Calculated properties

formula; symmetry; theory; remark; result
Mn5Fe; P-6m2, hexagonal; HSE06; -; volume of the unit cell (Z = 1) 60.57 Å³
AgCu; Pm-3m, cubic; rSCAN; -; "volume of the unit cell 28.88 Å³; number of atoms in the cell 2; volume per atom 14.44 Å³"
La2Ir4AuAs3; P-4m2; r2SCAN; -; "volume of the unit cell 190.3 Å³; number of atoms in the cell 10; volume per atom 19.03 Å³"
tin monoxide; P213, cubic; LDA; -; volume of the unit cell (Z = 4) 136.8 Å³
indium(I) chloride; Cmcm, orthorhombic; PBEsol; -; "volume of the unit cell 220.5 Å³; number of formula units Z 4"
Hf3Si2; P4/mbm; r2SCAN; -; "volume of the unit cell 178.9 Å³; number of atoms in the cell 10"
Sr6Rh2Ag; P-31m, trigonal; r2SCAN; -; volume of the unit cell (9 atoms) 350.3 Å³
CaNiO3; Pnma, orthorhombic; r2SCAN+U; -; "volume of the unit cell 205.8 Å³; number of atoms in the cell 20"
La3Pt4Ga7; C2/m, monoclinic; r2SCAN+rVV10; -; volume of the unit cell (Z = 2) 543.8 Å³
Zr2AgC; R-3m, rhombohedral; r2SCAN; -; "volume of the unit cell (hexagonal axes, Z = 3) 208.9 Å³; volume per atom 17.41 Å³"
CuZn5Ga4; R-3m, rhombohedral; SevenNet-l3i5 (machine-learned potential); doubtful: it relaxed to a cell whose proportions differ from the given one's by over 8%; "volume of the unit cell (hexagonal axes) 493.6 Å³; number of formula units Z 3; volume per atom 16.45 Å³"
NiSiP; P213, cubic; r2SCAN; -; volume of the unit cell (12 atoms) 167.5 Å³
MgIn10Se10S6; R-3m, rhombohedral; r2SCAN+rVV10; -; "volume of the unit cell (hexagonal axes) 2023 Å³; number of formula units Z 3"
AuAlSe2; P42/m, tetragonal; LDA; -; "volume of the unit cell 205.7 Å³; number of formula units Z 2; volume per atom 25.71 Å³"
NbAu; Pmmn, orthorhombic; r2SCAN; -; "volume of the unit cell 70.84 Å³; number of atoms in the cell 4; volume per atom 17.71 Å³"
Zn2NCl; R3m, rhombohedral; PBE+D3(BJ); -; "volume of the unit cell (hexagonal axes) 198.0 Å³; number of formula units Z 3"